Computed values

Compound & Space group & Theory & Result \\
\hline
SrGeO4H2 & #122 & r²SCAN & EFG Vzz (H) 0.29 ×10²¹ V/m²; hydrogen electric field gradient (EFG) asymmetry parameter 0.32; magnitude of e²qQ/h at the H site 0.020 MHz; maximum hydrogen nuclear quadrupole resonance (NQR) frequency 0.017 MHz \\
C10H14BrN3O2 & #9 & r2SCAN+rVV10 & EFG Vzz (Br) -5.94 ×10²¹ V/m²; bromine electric field gradient (EFG) asymmetry parameter 0.53; magnitude of e²qQ/h at the Br site 44.3 MHz; maximum bromine nuclear quadrupole resonance (NQR) frequency 23.2 MHz \\
LuB12H12 & #15 & r²SCAN & EFG Vzz (Lu) -13.6 ×10²¹ V/m²; lutetium electric field gradient (EFG) asymmetry parameter 0.96; magnitude of e²qQ/h at the Lu site 1150 MHz; maximum lutetium nuclear quadrupole resonance (NQR) frequency 222 MHz \\
Rh3BiH & Pm-3m & r²SCAN & EFG Vzz (Rh) -3.04 ×10²¹ V/m²; rhodium electric field gradient (EFG) asymmetry parameter 0.00; EFG Vzz (Bi) 0.00 ×10²¹ V/m²; EFG Vzz (H) 0.00 ×10²¹ V/m² \\
AgNTe2 & #65 & r2SCAN+rVV10 & EFG Vzz (Te) 41.7 ×10²¹ V/m²; tellurium electric field gradient (EFG) asymmetry parameter 0.47 \\
Ba3Mg2Bi2Sb2 & #12 & r2SCAN+rVV10 & EFG Vzz (Mg) 0.44 ×10²¹ V/m²; magnesium electric field gradient (EFG) asymmetry parameter 0.95; magnitude of e²qQ/h at the Mg site 2.13 MHz; maximum magnesium nuclear quadrupole resonance (NQR) frequency 0.567 MHz; EFG Vzz (Bi) -13.7 ×10²¹ V/m²; bismuth electric field gradient (EFG) asymmetry parameter 0.03 \\
Ta3Fe4Ga & #166 & r²SCAN & EFG Vzz (Ga) 0.94 ×10²¹ V/m²; gallium electric field gradient (EFG) asymmetry parameter 0.22; magnitude of e²qQ/h at the Ga site 3.89 MHz; maximum gallium nuclear quadrupole resonance (NQR) frequency 1.96 MHz \\
RbFeAs2O7 & #2 & r2SCAN+U & EFG Vzz (Fe) 1.94 ×10²¹ V/m²; iron electric field gradient (EFG) asymmetry parameter 0.30 \\
V2IrSi2 & P4/mbm & r²SCAN & EFG Vzz (V) -1.85 ×10²¹ V/m²; vanadium electric field gradient (EFG) asymmetry parameter 0.46; magnitude of e²qQ/h at the V site 2.32 MHz; maximum vanadium nuclear quadrupole resonance (NQR) frequency 0.487 MHz; silicon electric field gradient (EFG) asymmetry parameter 0.97 \\
Co4InSn6 & #121 & r²SCAN & EFG Vzz (Co) -2.33 ×10²¹ V/m²; cobalt electric field gradient (EFG) asymmetry parameter 0.60; magnitude of e²qQ/h at the Co site 23.7 MHz; maximum cobalt nuclear quadrupole resonance (NQR) frequency 4.88 MHz; EFG Vzz (In) 3.04 ×10²¹ V/m²; indium electric field gradient (EFG) asymmetry parameter 0.00 \\
KNa2ScBr6 & #146 & r2SCAN+rVV10 & EFG Vzz (K) 0.51 ×10²¹ V/m²; potassium electric field gradient (EFG) asymmetry parameter 0.00; magnitude of e²qQ/h at the K site 0.750 MHz; maximum potassium nuclear quadrupole resonance (NQR) frequency 0.375 MHz; EFG Vzz (Sc) -0.23 ×10²¹ V/m²; scandium electric field gradient (EFG) asymmetry parameter 0.00 \\
BaAu3P & Cmcm & r²SCAN & EFG Vzz (Ba) -3.01 ×10²¹ V/m²; barium electric field gradient (EFG) asymmetry parameter 0.07; magnitude of e²qQ/h at the Ba site 17.2 MHz; maximum barium nuclear quadrupole resonance (NQR) frequency 8.60 MHz; EFG Vzz (P) 2.31 ×10²¹ V/m²; phosphorus electric field gradient (EFG) asymmetry parameter 0.69 \\
TiAg3Zn12 & P4/mmm & r²SCAN & EFG Vzz (Ti) 0.47 ×10²¹ V/m²; titanium electric field gradient (EFG) asymmetry parameter 0.00; magnitude of e²qQ/h at the Ti site 2.79 MHz; maximum titanium nuclear quadrupole resonance (NQR) frequency 0.597 MHz \\
TiPdGe & P-62m & r²SCAN & EFG Vzz (Ti) 0.80 ×10²¹ V/m²; titanium electric field gradient (EFG) asymmetry parameter 0.95; magnitude of e²qQ/h at the Ti site 4.78 MHz; maximum titanium nuclear quadrupole resonance (NQR) frequency 0.925 MHz; EFG Vzz (Pd) -3.19 ×10²¹ V/m²; palladium electric field gradient (EFG) asymmetry parameter 0.54 \\
Rb5CuAs2 & P63/mmc & r2SCAN+rVV10 & EFG Vzz (Cu) -8.86 ×10²¹ V/m²; copper electric field gradient (EFG) asymmetry parameter 0.00; magnitude of e²qQ/h at the Cu site 47.1 MHz; maximum copper nuclear quadrupole resonance (NQR) frequency 23.6 MHz; EFG Vzz (As) 0.42 ×10²¹ V/m²; arsenic electric field gradient (EFG) asymmetry parameter 0.00 \\
Na2In2Te3Se & C2 & r2SCAN+rVV10 & EFG Vzz (Na) 0.90 ×10²¹ V/m²; sodium electric field gradient (EFG) asymmetry parameter 0.50; magnitude of e²qQ/h at the Na site 2.27 MHz; maximum sodium nuclear quadrupole resonance (NQR) frequency 1.18 MHz; EFG Vzz (In) 5.04 ×10²¹ V/m²; indium electric field gradient (EFG) asymmetry parameter 0.08 \\
Sc2RhAu & #123 & r²SCAN & EFG Vzz (Sc) -0.46 ×10²¹ V/m²; scandium electric field gradient (EFG) asymmetry parameter 0.10; magnitude of e²qQ/h at the Sc site 2.43 MHz; maximum scandium nuclear quadrupole resonance (NQR) frequency 0.519 MHz; EFG Vzz (Rh) 0.71 ×10²¹ V/m²; rhodium electric field gradient (EFG) asymmetry parameter 0.18 \\
YSbI6 & #5 & r2SCAN+rVV10 & EFG Vzz (Y) 0.174 ×10²¹ V/m²; yttrium electric field gradient (EFG) asymmetry parameter 0.57; EFG Vzz (Sb) -1.21 ×10²¹ V/m²; antimony electric field gradient (EFG) asymmetry parameter 0.32; magnitude of e²qQ/h at the Sb site 15.9 MHz; maximum antimony nuclear quadrupole resonance (NQR) frequency 4.69 MHz \\
RbSmSe2 & R-3m & r2SCAN+rVV10 & EFG Vzz (Rb) -4.83 ×10²¹ V/m²; rubidium electric field gradient (EFG) asymmetry parameter 0.00; magnitude of e²qQ/h at the Rb site 15.6 MHz; maximum rubidium nuclear quadrupole resonance (NQR) frequency 7.80 MHz; EFG Vzz (Se) 0.028 ×10²¹ V/m²; selenium electric field gradient (EFG) asymmetry parameter 0.00 \\
(H3O)Sc(H5O2)F5·2H2O & Pc & r2SCAN+rVV10 & EFG Vzz (Sc) 1.47 ×10²¹ V/m²; scandium electric field gradient (EFG) asymmetry parameter 0.84; magnitude of e²qQ/h at the Sc site 7.84 MHz; maximum scandium nuclear quadrupole resonance (NQR) frequency 1.55 MHz \\
AgMnF4 & #14 & r2SCAN+U & EFG Vzz (Ag) 6.71 ×10²¹ V/m²; silver electric field gradient (EFG) asymmetry parameter 0.85; EFG Vzz (Mn) -2.21 ×10²¹ V/m²; manganese electric field gradient (EFG) asymmetry parameter 0.42; magnitude of e²qQ/h at the Mn site 17.7 MHz; maximum manganese nuclear quadrupole resonance (NQR) frequency 5.14 MHz \\
Ti2NiPdCu2Al2 & #115 & r²SCAN & EFG Vzz (Al) 0.15 ×10²¹ V/m²; aluminum electric field gradient (EFG) asymmetry parameter 0.29; magnitude of e²qQ/h at the Al site 0.522 MHz; maximum aluminum nuclear quadrupole resonance (NQR) frequency 0.154 MHz \\
Nd2MoC2 & #136 & r²SCAN & EFG Vzz (Mo) -8.01 ×10²¹ V/m²; molybdenum electric field gradient (EFG) asymmetry parameter 0.57; magnitude of e²qQ/h at the Mo site 4.26 MHz; maximum molybdenum nuclear quadrupole resonance (NQR) frequency 1.21 MHz \\
MgMn2FeC & #123 & r²SCAN & EFG Vzz (Mg) -0.16 ×10²¹ V/m²; magnesium electric field gradient (EFG) asymmetry parameter 0.14; magnitude of e²qQ/h at the Mg site 0.763 MHz; maximum magnesium nuclear quadrupole resonance (NQR) frequency 0.228 MHz; EFG Vzz (Mn) -9.59 ×10²¹ V/m²; manganese electric field gradient (EFG) asymmetry parameter 0.14 \\
FePt5As & #123 & r²SCAN & EFG Vzz (Fe) -1.15 ×10²¹ V/m²; iron electric field gradient (EFG) asymmetry parameter 0.97; EFG Vzz (As) 1.43 ×10²¹ V/m²; arsenic electric field gradient (EFG) asymmetry parameter 0.05; magnitude of e²qQ/h at the As site 10.7 MHz; maximum arsenic nuclear quadrupole resonance (NQR) frequency 5.37 MHz \\
BaMgTiF7 & P21/c & r2SCAN+U & EFG Vzz (Ba) -5.64 ×10²¹ V/m²; barium electric field gradient (EFG) asymmetry parameter 0.60; magnitude of e²qQ/h at the Ba site 32.2 MHz; maximum barium nuclear quadrupole resonance (NQR) frequency 17.0 MHz; EFG Vzz (Mg) -0.84 ×10²¹ V/m²; magnesium electric field gradient (EFG) asymmetry parameter 0.31 \\
Sc4RuTe & #11 & r²SCAN & EFG Vzz (Ru) 10.7 ×10²¹ V/m²; ruthenium electric field gradient (EFG) asymmetry parameter 0.35; magnitude of e²qQ/h at the Ru site 119 MHz; maximum ruthenium nuclear quadrupole resonance (NQR) frequency 35.0 MHz; EFG Vzz (Te) 6.61 ×10²¹ V/m²; tellurium electric field gradient (EFG) asymmetry parameter 0.63 \\
Cs3Na2SnP3 & #64 & r2SCAN+rVV10 & EFG Vzz (Sn) -7.38 ×10²¹ V/m²; tin electric field gradient (EFG) asymmetry parameter 0.94 \\
Mn3PSe8 & #166 & r2SCAN+rVV10 & EFG Vzz (Mn) -0.99 ×10²¹ V/m²; manganese electric field gradient (EFG) asymmetry parameter 0.55; magnitude of e²qQ/h at the Mn site 7.91 MHz; maximum manganese nuclear quadrupole resonance (NQR) frequency 2.26 MHz; EFG Vzz (P) 0.088 ×10²¹ V/m²; phosphorus electric field gradient (EFG) asymmetry parameter 0.00 \\
Gd2TeS2 & #164 & r2SCAN+rVV10 & EFG Vzz (S) -0.84 ×10²¹ V/m²; sulfur electric field gradient (EFG) asymmetry parameter 0.03; magnitude of e²qQ/h at the S site 1.42 MHz; maximum sulfur nuclear quadrupole resonance (NQR) frequency 0.708 MHz \\
K2Pd2Tl & R-3m & r2SCAN+rVV10 & EFG Vzz (K) -1.19 ×10²¹ V/m²; potassium electric field gradient (EFG) asymmetry parameter 0.00; magnitude of e²qQ/h at the K site 1.74 MHz; maximum potassium nuclear quadrupole resonance (NQR) frequency 0.868 MHz; EFG Vzz (Pd) 5.70 ×10²¹ V/m²; palladium electric field gradient (EFG) asymmetry parameter 0.00 \\
Sr4GaBi & #15 & r²SCAN & EFG Vzz (Ga) 10.1 ×10²¹ V/m²; gallium electric field gradient (EFG) asymmetry parameter 0.28; magnitude of e²qQ/h at the Ga site 41.7 MHz; maximum gallium nuclear quadrupole resonance (NQR) frequency 21.1 MHz; EFG Vzz (Bi) 15.2 ×10²¹ V/m²; bismuth electric field gradient (EFG) asymmetry parameter 0.75 \\